MgSn2O5 [Cmcm], Sb on Sn's site / HSE06 (remark: further charges may be stable) / ε(+/0) − E_v: 3.55 eV / donor ionization energy (+/0): 0.05 eV
glassy Ge-Te-S (37 at.% Te and 23 at.% S, balance Ge) / r2SCAN+rVV10 (remark: a learned potential made the glass; its conductivities tend to be high) / amorphous limit of thermal conductivity (Cahill–Pohl) at 300 K: 0.32 W/m·K / Cahill-Pohl minimum thermal conductivity at high temperature: 0.32 W/m·K / longitudinal sound velocity: 2.60 km/s / transverse sound velocity: 1.45 km/s